First-principles data

According to PET-MAD-S 1.6 (machine-learned potential), SrCaAg3 [Cmcm] has a bulk modulus of 41 GPa. At the DFT (PBEsol) level, Cs4Rb4Te3Se [I4mm] shows a bulk modulus of 13 GPa.